Calculated properties

At the MEAM (force field) level, MnFe2Ni in I4/mmm shows a unit cell volume (8 atoms) of 94.51 Å³.

At the BKS (force field) level, SiO$_2$ in #33 (remark: doubtful) shows a unit cell volume (12 atoms) of 178.6 Å³.

According to DFT (r2SCAN), CdBa$_2$H$_6$ in #225 has a unit cell volume of 545.9 Å³ and a number of formula units Z of 4.

At the PET-MAD-S 1.6 (machine-learned potential) level, PtRh$_2$Nb in #123 shows a unit cell volume of 59.15 Å³ and a number of atoms in the cell of 4.

According to DFT (r2SCAN), KPt in Pm-3m has a volume of the unit cell of 48.64 Å³, a number of atoms in the cell of 2 and a volume per atom of 24.32 Å³.

According to DFT (r2SCAN), TiZn$_2$O$_4$ in #139 has a volume of the unit cell (14 atoms) of 154.8 Å³.

At the DFT-PBE level, Hf$_2$LaNaO$_6$ in #123 shows a volume of the conventional unit cell (10 atoms) of 138.2 Å³.

According to SevenNet-l3i5 (machine-learned potential), Ni$_5$PdFe$_4$ in #47 has a cell volume (10 atoms) of 116.6 Å³ and a volume per atom of 11.66 Å³.

At the DFT (r2SCAN) level, PbCuPtMg in #216 shows a cell volume of 282.7 Å³ and a number of formula units Z of 4.

At the RPBE level, NbTiSr$_2$O$_6$ in #123 shows a cell volume of 131.1 Å³ and a number of atoms in the cell of 10.

At the DFT (r2SCAN) level, Zn$_5$Au$_2$Ba$_5$ in #12 shows a conventional cell volume of 774.2 Å³, a number of atoms in the cell of 24 and a volume per atom of 32.26 Å³.

According to PET-OMat-S (machine-learned potential), rutile NiF2 in P42/mnm has a unit cell volume of 69.05 Å³ and a number of formula units Z of 2.

According to optB88-vdW, Ga$_3$Ir$_2$ in #164 has a conventional cell volume (5 atoms) of 81.25 Å³ and a volume per atom of 16.25 Å³.

At the PET-OMat-S (machine-learned potential) level, Al$_3$As$_2$Sb in #44 shows a cell volume V of 307.3 Å³ and a number of atoms in the cell of 12.

At the DFT-PBE level, Cd4TeSe3 in P-43m shows a conventional cell volume of 251.9 Å³, a number of formula units Z of 1 and a volume per atom of 31.49 Å³.

At the DFT-PBEsol level, InSb2Al2P5 in C2221 shows a unit cell volume (Z = 4) of 995.7 Å³.

According to DFT (r2SCAN), chalcopyrite ZnSiP$_2$ has a cell volume V of 302.6 Å³ and a number of atoms in the cell of 16.

At the DFT (r2SCAN) level, Fe$_3$Si$_4$B in #140 shows a cell volume of 365.8 Å³ and a number of formula units Z of 4.

At the DFT (r2SCAN) level, Mn$_2$Hf in #194 shows a unit cell volume of 190.1 Å³, a number of formula units Z of 4 and a volume per atom of 15.84 Å³.

According to HISS+SOC, AlInGa2O4F4 in Amm2 has a cell volume of 287.0 Å³, a number of formula units Z of 2 and a volume per atom of 11.96 Å³.

At the DFT (r2SCAN) level, β-HgS shows a volume of the unit cell (8 atoms) of 208.4 Å³.

According to DFT (r2SCAN), Mn$_4$Li$_5$N$_6$ in #8 has a volume of the conventional unit cell (Z = 2) of 262.2 Å³ and a volume per atom of 8.740 Å³.

At the DFT-PBEsol level, VAsSiO in Pmma shows a unit cell volume of 107.4 Å³ and a number of atoms in the cell of 8.

At the PET-MAD-S 1.6 (machine-learned potential) level, Sn3Cd2HgTe6 in P3m1 shows a unit cell volume of 479.2 Å³ and a number of atoms in the cell of 12.

At the DFT-PBEsol level, GaSb shows a unit cell volume (8 atoms) of 228.4 Å³ and a volume per atom of 28.55 Å³.

According to PET-MAD-S 1.6 (machine-learned potential), TaNb3Ni2 in Amm2 has a volume of the conventional unit cell of 186.1 Å³ and a number of atoms in the cell of 12.

According to r2SCAN+U, Co$_2$O$_3$ in #12 has a volume of the conventional unit cell of 194.6 Å³ and a number of formula units Z of 4.

According to EAM (force field), AlCuTi$_2$ in #123 has a volume of the unit cell of 64.08 Å³ and a number of formula units Z of 1.

According to DFT (r2SCAN), AuCu$_2$Ge in #51 has a volume of the unit cell of 1264 Å³, a number of formula units Z of 20 and a volume per atom of 15.80 Å³.

At the DFT (r2SCAN) level, PdNiK$_4$Se$_4$ in #12 shows a cell volume (20 atoms) of 528.0 Å³.

According to DFT (r2SCAN), GdIr3B2 in P6/mmm has a unit-cell volume (Z = 1) of 80.34 Å³.

According to PET-OMat-S (machine-learned potential), PbRhHfLi in #216 has a unit cell volume of 279.1 Å³ and a number of formula units Z of 4.